Computed values

Formula, Symmetry, Theory, Vibrational entropy (50 K) [J/(mol K)], Vibrational entropy (100 K) [J/(mol K)], Vibrational entropy (200 K) [J/(mol K)], Vibrational entropy (298 K) [J/(mol K)], Vibrational entropy (600 K) [J/(mol K)], Vibrational entropy (1000 K) [J/(mol K)], measured
ScAgPo2, "P-3m1, #164", r²SCAN+rVV10, 43.6, 94.4, 157.2, 196.0, 264.8, 315.6, -
zinc oxide (ZnO), "P6_3mc, #186", r²SCAN, 3.6, 12.4, 29.6, 44.2, 74.8, 99.4, "ZnO (zincite, P63mc): standard entropy 43.9 J/(mol K) (298 K)"
Rb2MgH4 (rubidium magnesium hydride), "Pnma, #62", r²SCAN, 35.0, 76.3, 135.8, 179.2, 272.3, 352.8, -
zinc tetracyanoplatinate (ZnPt(CN)4), "P4_2/mcm, #132", r²SCAN, 34, 80, 162, 226, 362, 473, -
fluoborite (Mg3(BO3)F3), -, r²SCAN, 3, 22, 86, 148, 288, 406, -
MgMnSe2 (magnesium manganese selenide), "P-4m2, #115", r²SCAN+rVV10, 19.6, 51.6, 103.2, 139.2, 206.4, 256.8, -
Lu6IrO12, R-3, r²SCAN, 36, 118, 281, 418, 707, 940, -
BaNi3FeO8 (barium nickel iron oxide), "C2/m, #12", r²SCAN+U, 18, 53, 138, 220, 410, 566, -
Sr3Bi2Se6 (strontium bismuth selenide), "R-3m, #166", r²SCAN+rVV10, 75, 197, 365, 470, 659, 799, -
orthorhombic calcium zirconate (CaZrO3), "Pnma, #62", r²SCAN, 4.5, 22.5, 65.0, 101.5, 178.5, 240.0, "standard entropy 100.08 J/(mol K) (perovskite, 298.15 K)"
2H-silver (Ag), -, r²SCAN, 6.7, 18.4, 33.9, 43.5, 60.7, 73.4, "Ag (native silver, Fm-3m): standard entropy 42.55 J/(mol K) (298 K)"
tetragonal inverse spinel zinc germanate (Zn2GeO4), -, r²SCAN, 6.3, 28.0, 80.5, 127.4, 231.7, 316.4, Zn2GeO4 (R-3): standard entropy 145.12 J/(mol K) (298.15 K)
NASICON-type Ti2(PO4)3, -, r²SCAN, 20, 71, 185, 287, 517, 716, -
Cs2Na2IrO4, C2/m, r²SCAN, 41.4, 107.1, 209.7, 282.6, 426.6, 538.2, -
Al3BC3, "P6_3cm, #185", r²SCAN, 1.4, 10.5, 42.7, 78.4, 168.7, 249.2, -
Na2TiCl4 (sodium titanium chloride), "Pbam, #55", r²SCAN+U, 25.2, 84.0, 179.2, 243.6, 362.6, 450.8, -
Y2ZnS4, Pnma, r²SCAN, 21.7, 68.6, 154.0, 215.6, 331.8, 420.0, -
LiCrS2 (lithium chromium sulfide), "P-3m1, #164", r²SCAN, 3.2, 18.0, 58.4, 91.2, 156.4, 206.0, -
CaVP2O7, "P-1, #2", r²SCAN+U, 9, 40, 112, 176, 323, 450, -